Calculations on AgO3Se (C2/m, monoclinic) with SCAN+rVV10 yield a unit cell volume (Z = 4) of 307.3 Å³.